Computed values

Task: estimate the MACE-MPA-0 (machine-learned potential) result for Zr3Ga4 [Immm].
Answer: unit cell volume (14 atoms) 263.8 Å³

Task: estimate the PBE result for Sc3Pt4Al4 [Immm].
Answer: cell volume V (Z = 2) 390.5 Å³